Task: estimate the r2SCAN with spin–orbit coupling result for holes in Sb4Se3S3 in P21/m (remark: The undoped crystal's own electrons and holes change the coefficient by 10 μV/K or more up to 10¹⁸ per cm³ at 900 K, and the second set's often at heavier doping and lower temperature too. Those values hang on the gap, and on giving electrons and holes the same relaxation time. r2SCAN usually makes a gap too narrow. HSE06 gives these bands a gap of 1.47 eV).
Answer: absolute Seebeck coefficient S(T = 600 K) at doping level N = 1e+18 cm⁻³ 663 μV K⁻¹, absolute Seebeck coefficient S(T = 600 K) at doping level N = 1e+19 cm⁻³ 465 μV K⁻¹, absolute Seebeck coefficient S(T = 600 K) at doping level N = 1e+20 cm⁻³ 272 μV K⁻¹ and absolute Seebeck coefficient S(T = 600 K) at doping level N = 1e+21 cm⁻³ 115 μV K⁻¹

Task: estimate the r2SCAN with spin–orbit coupling result for mobile electrons in α-trizinc bis(orthophosphate) in C2/c.
Answer: absolute Seebeck coefficient S(T = 600 K) at doping level N = 1e+18 cm⁻³ -482 μV K⁻¹, absolute Seebeck coefficient S(T = 600 K) at doping level N = 1e+19 cm⁻³ -287 μV K⁻¹ and absolute Seebeck coefficient S(T = 600 K) at doping level N = 1e+20 cm⁻³ -117 μV K⁻¹

Q: What does r2SCAN with spin–orbit coupling give for holes in NiGeS3 in C2/m (remark: The undoped crystal's own electrons and holes change the coefficient by 10 μV/K or more up to 10¹⁹ per cm³ at 900 K, and the second set's often at heavier doping and lower temperature too. Those values, of which some even have their sign reversed, hang on the gap, and on giving electrons and holes the same relaxation time. r2SCAN usually makes a gap too narrow)?
A: The absolute Seebeck coefficient S(T = 600 K) at doping level N = 1e+18 cm⁻³ is 752 μV K⁻¹, the absolute Seebeck coefficient S(T = 600 K) at doping level N = 1e+19 cm⁻³ is 558 μV K⁻¹, the absolute Seebeck coefficient S(T = 600 K) at doping level N = 1e+20 cm⁻³ is 361 μV K⁻¹ and the absolute Seebeck coefficient S(T = 600 K) at doping level N = 1e+21 cm⁻³ is 173 μV K⁻¹.

Q: What does HSE06 with spin–orbit coupling give for holes in BaCu2SiTe4 in I222?
A: The absolute Seebeck coefficient S(T = 600 K) at doping level N = 1e+18 cm⁻³ is 476 μV K⁻¹, the absolute Seebeck coefficient S(T = 600 K) at doping level N = 1e+19 cm⁻³ is 287 μV K⁻¹ and the absolute Seebeck coefficient S(T = 600 K) at doping level N = 1e+20 cm⁻³ is 116 μV K⁻¹.

Task: estimate the r2SCAN with spin–orbit coupling result for mobile electrons in barium hexafluoroplatinate(IV) (BaPtF6) in R-3m.
Answer: absolute Seebeck coefficient S(T = 600 K) at doping level N = 1e+18 cm⁻³ -841 μV K⁻¹, absolute Seebeck coefficient S(T = 600 K) at doping level N = 1e+19 cm⁻³ -642 μV K⁻¹, absolute Seebeck coefficient S(T = 600 K) at doping level N = 1e+20 cm⁻³ -445 μV K⁻¹ and absolute Seebeck coefficient S(T = 600 K) at doping level N = 1e+21 cm⁻³ -250 μV K⁻¹

Q: What does DFT-HSE06 give for mobile electrons in PbFCl-type praseodymium oxychloride in P4/nmm?
A: The absolute Seebeck coefficient S(T = 600 K) at doping level N = 1e+18 cm⁻³ is -497 μV K⁻¹, the absolute Seebeck coefficient S(T = 600 K) at doping level N = 1e+19 cm⁻³ is -301 μV K⁻¹ and the absolute Seebeck coefficient S(T = 600 K) at doping level N = 1e+20 cm⁻³ is -126 μV K⁻¹.

Q: What does HSE06 with spin–orbit coupling give for electrons in Ag2MgGeTe4 in I-42m?
A: The absolute Seebeck coefficient S(T = 600 K) at doping level N = 1e+18 cm⁻³ is -437 μV K⁻¹, the absolute Seebeck coefficient S(T = 600 K) at doping level N = 1e+19 cm⁻³ is -266 μV K⁻¹, the absolute Seebeck coefficient S(T = 600 K) at doping level N = 1e+20 cm⁻³ is -143 μV K⁻¹ and the absolute Seebeck coefficient S(T = 600 K) at doping level N = 1e+21 cm⁻³ is -57 μV K⁻¹.

Task: estimate the r2SCAN with spin–orbit coupling result for holes in Sr4Hf3O10 in I4/mmm.
Answer: absolute Seebeck coefficient S(T = 600 K) at doping level N = 1e+18 cm⁻³ 784 μV K⁻¹, absolute Seebeck coefficient S(T = 600 K) at doping level N = 1e+19 cm⁻³ 586 μV K⁻¹, absolute Seebeck coefficient S(T = 600 K) at doping level N = 1e+20 cm⁻³ 390 μV K⁻¹ and absolute Seebeck coefficient S(T = 600 K) at doping level N = 1e+21 cm⁻³ 207 μV K⁻¹

Task: estimate the r2SCAN with spin–orbit coupling result for hole carriers in zirconium pyroarsenate (ZrAs2O7) in C2/c.
Answer: absolute Seebeck coefficient S(T = 600 K) at doping level N = 1e+18 cm⁻³ 772 μV K⁻¹, absolute Seebeck coefficient S(T = 600 K) at doping level N = 1e+19 cm⁻³ 574 μV K⁻¹, absolute Seebeck coefficient S(T = 600 K) at doping level N = 1e+20 cm⁻³ 376 μV K⁻¹ and absolute Seebeck coefficient S(T = 600 K) at doping level N = 1e+21 cm⁻³ 184 μV K⁻¹

Task: estimate the r2SCAN with spin–orbit coupling result for electrons in LuScO3 in Pnma.
Answer: absolute Seebeck coefficient S(T = 600 K) at doping level N = 1e+18 cm⁻³ -830 μV K⁻¹, absolute Seebeck coefficient S(T = 600 K) at doping level N = 1e+19 cm⁻³ -632 μV K⁻¹, absolute Seebeck coefficient S(T = 600 K) at doping level N = 1e+20 cm⁻³ -434 μV K⁻¹ and absolute Seebeck coefficient S(T = 600 K) at doping level N = 1e+21 cm⁻³ -244 μV K⁻¹

Task: estimate the r2SCAN with spin–orbit coupling result for mobile electrons in yttrium scandate (YScO3) in P63cm.
Answer: absolute Seebeck coefficient S(T = 600 K) at doping level N = 1e+18 cm⁻³ -699 μV K⁻¹, absolute Seebeck coefficient S(T = 600 K) at doping level N = 1e+19 cm⁻³ -501 μV K⁻¹, absolute Seebeck coefficient S(T = 600 K) at doping level N = 1e+20 cm⁻³ -303 μV K⁻¹ and absolute Seebeck coefficient S(T = 600 K) at doping level N = 1e+21 cm⁻³ -111 μV K⁻¹

Q: What does HSE06 with spin–orbit coupling give for hole carriers in Pd3V2S8 in P-3m1?
A: The absolute Seebeck coefficient S(T = 600 K) at doping level N = 1e+18 cm⁻³ is 719 μV K⁻¹, the absolute Seebeck coefficient S(T = 600 K) at doping level N = 1e+19 cm⁻³ is 520 μV K⁻¹, the absolute Seebeck coefficient S(T = 600 K) at doping level N = 1e+20 cm⁻³ is 324 μV K⁻¹ and the absolute Seebeck coefficient S(T = 600 K) at doping level N = 1e+21 cm⁻³ is 140 μV K⁻¹.

Q: What does r2SCAN with spin–orbit coupling give for electrons in MgBeTe2 in I-42d?
A: The absolute Seebeck coefficient S(T = 600 K) at doping level N = 1e+18 cm⁻³ is -467 μV K⁻¹, the absolute Seebeck coefficient S(T = 600 K) at doping level N = 1e+19 cm⁻³ is -273 μV K⁻¹ and the absolute Seebeck coefficient S(T = 600 K) at doping level N = 1e+20 cm⁻³ is -120 μV K⁻¹.

Task: estimate the r2SCAN with spin–orbit coupling result for hole carriers in Li4(OH)3Br in P21/m (remark: The holes are so heavy that they may hop rather than move in bands, which the calculation assumes).
Answer: absolute Seebeck coefficient S(T = 600 K) at doping level N = 1e+18 cm⁻³ 818 μV K⁻¹, absolute Seebeck coefficient S(T = 600 K) at doping level N = 1e+19 cm⁻³ 619 μV K⁻¹, absolute Seebeck coefficient S(T = 600 K) at doping level N = 1e+20 cm⁻³ 422 μV K⁻¹ and absolute Seebeck coefficient S(T = 600 K) at doping level N = 1e+21 cm⁻³ 229 μV K⁻¹

Q: What does HSE06 with spin–orbit coupling give for electrons in Ag3In(PO4)2 in C2/m?
A: The absolute Seebeck coefficient S(T = 600 K) at doping level N = 1e+18 cm⁻³ is -477 μV K⁻¹, the absolute Seebeck coefficient S(T = 600 K) at doping level N = 1e+19 cm⁻³ is -282 μV K⁻¹ and the absolute Seebeck coefficient S(T = 600 K) at doping level N = 1e+20 cm⁻³ is -113 μV K⁻¹.

Q: What does HSE06 with spin–orbit coupling give for mobile electrons in CaRhIn4 in Pmma?
A: The absolute Seebeck coefficient S(T = 600 K) at doping level N = 1e+18 cm⁻³ is 1 μV K⁻¹, the absolute Seebeck coefficient S(T = 600 K) at doping level N = 1e+19 cm⁻³ is 1 μV K⁻¹, the absolute Seebeck coefficient S(T = 600 K) at doping level N = 1e+20 cm⁻³ is 1 μV K⁻¹ and the absolute Seebeck coefficient S(T = 600 K) at doping level N = 1e+21 cm⁻³ is 3 μV K⁻¹.

Q: What does HSE06 with spin–orbit coupling give for electrons in KAs4O6Br in P6/mmm?
A: The absolute Seebeck coefficient S(T = 600 K) at doping level N = 1e+18 cm⁻³ is -702 μV K⁻¹, the absolute Seebeck coefficient S(T = 600 K) at doping level N = 1e+19 cm⁻³ is -504 μV K⁻¹, the absolute Seebeck coefficient S(T = 600 K) at doping level N = 1e+20 cm⁻³ is -310 μV K⁻¹ and the absolute Seebeck coefficient S(T = 600 K) at doping level N = 1e+21 cm⁻³ is -137 μV K⁻¹.

Q: What does r2SCAN with spin–orbit coupling give for electrons in Mg6Se5S in C2/m?
A: The absolute Seebeck coefficient S(T = 600 K) at doping level N = 1e+18 cm⁻³ is -533 μV K⁻¹, the absolute Seebeck coefficient S(T = 600 K) at doping level N = 1e+19 cm⁻³ is -336 μV K⁻¹, the absolute Seebeck coefficient S(T = 600 K) at doping level N = 1e+20 cm⁻³ is -154 μV K⁻¹ and the absolute Seebeck coefficient S(T = 600 K) at doping level N = 1e+21 cm⁻³ is -43 μV K⁻¹.

Task: estimate the HSE06 with spin–orbit coupling result for mobile electrons in orthorhombic sodium tantalum oxide in Pnma.
Answer: absolute Seebeck coefficient S(T = 600 K) at doping level N = 1e+18 cm⁻³ -640 μV K⁻¹, absolute Seebeck coefficient S(T = 600 K) at doping level N = 1e+19 cm⁻³ -444 μV K⁻¹, absolute Seebeck coefficient S(T = 600 K) at doping level N = 1e+20 cm⁻³ -262 μV K⁻¹ and absolute Seebeck coefficient S(T = 600 K) at doping level N = 1e+21 cm⁻³ -112 μV K⁻¹

Task: estimate the r2SCAN with spin–orbit coupling result for hole carriers in PbZrS3 in Pnma.
Answer: absolute Seebeck coefficient S(T = 600 K) at doping level N = 1e+18 cm⁻³ 657 μV K⁻¹, absolute Seebeck coefficient S(T = 600 K) at doping level N = 1e+19 cm⁻³ 459 μV K⁻¹, absolute Seebeck coefficient S(T = 600 K) at doping level N = 1e+20 cm⁻³ 265 μV K⁻¹ and absolute Seebeck coefficient S(T = 600 K) at doping level N = 1e+21 cm⁻³ 95 μV K⁻¹

Task: estimate the DFT-HSE06 result for electrons in KNdTe2 in R-3m.
Answer: absolute Seebeck coefficient S(T = 600 K) at doping level N = 1e+18 cm⁻³ -614 μV K⁻¹, absolute Seebeck coefficient S(T = 600 K) at doping level N = 1e+19 cm⁻³ -416 μV K⁻¹, absolute Seebeck coefficient S(T = 600 K) at doping level N = 1e+20 cm⁻³ -226 μV K⁻¹ and absolute Seebeck coefficient S(T = 600 K) at doping level N = 1e+21 cm⁻³ -80 μV K⁻¹

Q: What does HSE06 with spin–orbit coupling give for hole carriers in NaBrO2·3H2O in P-1 (remark: The holes are so heavy that they may hop rather than move in bands, which the calculation assumes)?
A: The absolute Seebeck coefficient S(T = 600 K) at doping level N = 1e+18 cm⁻³ is 739 μV K⁻¹, the absolute Seebeck coefficient S(T = 600 K) at doping level N = 1e+19 cm⁻³ is 540 μV K⁻¹, the absolute Seebeck coefficient S(T = 600 K) at doping level N = 1e+20 cm⁻³ is 342 μV K⁻¹ and the absolute Seebeck coefficient S(T = 600 K) at doping level N = 1e+21 cm⁻³ is 143 μV K⁻¹.

Q: What does r2SCAN with spin–orbit coupling give for hole carriers in potassium hexahydroxostannate (K2Sn(OH)6) in R-3 (remark: The holes are so heavy that they may hop rather than move in bands, which the calculation assumes)?
A: The absolute Seebeck coefficient S(T = 600 K) at doping level N = 1e+18 cm⁻³ is 846 μV K⁻¹, the absolute Seebeck coefficient S(T = 600 K) at doping level N = 1e+19 cm⁻³ is 648 μV K⁻¹, the absolute Seebeck coefficient S(T = 600 K) at doping level N = 1e+20 cm⁻³ is 450 μV K⁻¹ and the absolute Seebeck coefficient S(T = 600 K) at doping level N = 1e+21 cm⁻³ is 251 μV K⁻¹.

Task: estimate the HSE06 with spin–orbit coupling result for mobile electrons in TeSO5 in P-1 (remark: The electrons are so heavy that they may hop rather than move in bands, which the calculation assumes).
Answer: absolute Seebeck coefficient S(T = 600 K) at doping level N = 1e+18 cm⁻³ -720 μV K⁻¹, absolute Seebeck coefficient S(T = 600 K) at doping level N = 1e+19 cm⁻³ -522 μV K⁻¹, absolute Seebeck coefficient S(T = 600 K) at doping level N = 1e+20 cm⁻³ -322 μV K⁻¹ and absolute Seebeck coefficient S(T = 600 K) at doping level N = 1e+21 cm⁻³ -116 μV K⁻¹

Q: What does r2SCAN with spin–orbit coupling give for mobile electrons in monoclinic strontium orthosilicate?
A: The absolute Seebeck coefficient S(T = 600 K) at doping level N = 1e+18 cm⁻³ is -479 μV K⁻¹, the absolute Seebeck coefficient S(T = 600 K) at doping level N = 1e+19 cm⁻³ is -284 μV K⁻¹ and the absolute Seebeck coefficient S(T = 600 K) at doping level N = 1e+20 cm⁻³ is -114 μV K⁻¹.

Task: estimate the r2SCAN with spin–orbit coupling result for mobile electrons in CsNaS in P4/nmm.
Answer: absolute Seebeck coefficient S(T = 600 K) at doping level N = 1e+18 cm⁻³ -573 μV K⁻¹, absolute Seebeck coefficient S(T = 600 K) at doping level N = 1e+19 cm⁻³ -376 μV K⁻¹, absolute Seebeck coefficient S(T = 600 K) at doping level N = 1e+20 cm⁻³ -189 μV K⁻¹ and absolute Seebeck coefficient S(T = 600 K) at doping level N = 1e+21 cm⁻³ -49 μV K⁻¹

Task: estimate the HSE06 with spin–orbit coupling result for mobile electrons in Ni2In-type strontium fluoride.
Answer: absolute Seebeck coefficient S(T = 600 K) at doping level N = 1e+18 cm⁻³ -498 μV K⁻¹, absolute Seebeck coefficient S(T = 600 K) at doping level N = 1e+19 cm⁻³ -303 μV K⁻¹ and absolute Seebeck coefficient S(T = 600 K) at doping level N = 1e+20 cm⁻³ -128 μV K⁻¹

Task: estimate the HSE06 with spin–orbit coupling result for mobile electrons in rubidium hexafluoroscandate (Rb3ScF6) in Fm-3m.
Answer: absolute Seebeck coefficient S(T = 600 K) at doping level N = 1e+18 cm⁻³ -502 μV K⁻¹, absolute Seebeck coefficient S(T = 600 K) at doping level N = 1e+19 cm⁻³ -306 μV K⁻¹ and absolute Seebeck coefficient S(T = 600 K) at doping level N = 1e+20 cm⁻³ -128 μV K⁻¹

Task: estimate the r2SCAN with spin–orbit coupling result for hole carriers in thorium nitride chloride (ThNCl) in P4/nmm.
Answer: absolute Seebeck coefficient S(T = 600 K) at doping level N = 1e+18 cm⁻³ 770 μV K⁻¹, absolute Seebeck coefficient S(T = 600 K) at doping level N = 1e+19 cm⁻³ 571 μV K⁻¹, absolute Seebeck coefficient S(T = 600 K) at doping level N = 1e+20 cm⁻³ 373 μV K⁻¹ and absolute Seebeck coefficient S(T = 600 K) at doping level N = 1e+21 cm⁻³ 178 μV K⁻¹

Q: What does r2SCAN with spin–orbit coupling give for mobile electrons in TbCuPb in P63mc (remark: The undoped crystal's own electrons and holes change the coefficient by 10 μV/K or more up to 10²¹ per cm³ at 300 K, up to 10²¹ at 600 K and up to 10²¹ at 900 K, and the second set's often at heavier doping and lower temperature too. Those values hang on the overlap, and on giving electrons and holes the same relaxation time. r2SCAN can close a real gap. In the DFT code and without spin-orbit coupling, HSE06 gives these bands no gap)?
A: The absolute Seebeck coefficient S(T = 600 K) at doping level N = 1e+18 cm⁻³ is -28 μV K⁻¹, the absolute Seebeck coefficient S(T = 600 K) at doping level N = 1e+19 cm⁻³ is -28 μV K⁻¹, the absolute Seebeck coefficient S(T = 600 K) at doping level N = 1e+20 cm⁻³ is -29 μV K⁻¹ and the absolute Seebeck coefficient S(T = 600 K) at doping level N = 1e+21 cm⁻³ is -31 μV K⁻¹.

Task: estimate the HSE06 with spin–orbit coupling result for hole carriers in lithium tellurite (Li2TeO3) in C2/c.
Answer: absolute Seebeck coefficient S(T = 600 K) at doping level N = 1e+18 cm⁻³ 774 μV K⁻¹, absolute Seebeck coefficient S(T = 600 K) at doping level N = 1e+19 cm⁻³ 575 μV K⁻¹, absolute Seebeck coefficient S(T = 600 K) at doping level N = 1e+20 cm⁻³ 377 μV K⁻¹ and absolute Seebeck coefficient S(T = 600 K) at doping level N = 1e+21 cm⁻³ 178 μV K⁻¹

Q: What does HSE06 with spin–orbit coupling give for hole carriers in BaMoON2 in C2221?
A: The absolute Seebeck coefficient S(T = 600 K) at doping level N = 1e+18 cm⁻³ is 760 μV K⁻¹, the absolute Seebeck coefficient S(T = 600 K) at doping level N = 1e+19 cm⁻³ is 562 μV K⁻¹, the absolute Seebeck coefficient S(T = 600 K) at doping level N = 1e+20 cm⁻³ is 368 μV K⁻¹ and the absolute Seebeck coefficient S(T = 600 K) at doping level N = 1e+21 cm⁻³ is 189 μV K⁻¹.